Calculated properties

Task: estimate the B3LYP result for monteponite (cadmium oxide).
Answer: calculated minimum direct energy gap 2.36 eV
Experimentally, it has a smallest direct gap of 2.3 eV (rock salt).